Simulation summary

AgBO₂ (silver metaborate) [No. 9], electron carriers; r2SCAN with spin–orbit coupling; Seebeck coefficient at 900 K and a carrier concentration of 1e+18 cm⁻³ -621 μV/K; Seebeck coefficient at 900 K and a carrier concentration of 1e+19 cm⁻³ -423 μV/K; Seebeck coefficient at 900 K and a carrier concentration of 1e+20 cm⁻³ -231 μV/K; Seebeck coefficient at 900 K and a carrier concentration of 1e+21 cm⁻³ -78 μV/K
MgZnO2 [Pna21], electrons; HSE06 with spin–orbit coupling; Seebeck coefficient at 900 K and a carrier concentration of 1e+18 cm⁻³ -493 μV/K; Seebeck coefficient at 900 K and a carrier concentration of 1e+19 cm⁻³ -298 μV/K; Seebeck coefficient at 900 K and a carrier concentration of 1e+20 cm⁻³ -125 μV/K
RbCdCO₃F [No. 187], electron carriers; r2SCAN with spin–orbit coupling; Seebeck coefficient at 900 K and a carrier concentration of 1e+18 cm⁻³ -529 μV/K; Seebeck coefficient at 900 K and a carrier concentration of 1e+19 cm⁻³ -333 μV/K; Seebeck coefficient at 900 K and a carrier concentration of 1e+20 cm⁻³ -152 μV/K
AuAg₂PS₄ [No. 42], p-type conduction; HSE06 with spin–orbit coupling; Seebeck coefficient at 900 K and a carrier concentration of 1e+18 cm⁻³ 738 μV/K; Seebeck coefficient at 900 K and a carrier concentration of 1e+19 cm⁻³ 540 μV/K; Seebeck coefficient at 900 K and a carrier concentration of 1e+20 cm⁻³ 345 μV/K; Seebeck coefficient at 900 K and a carrier concentration of 1e+21 cm⁻³ 168 μV/K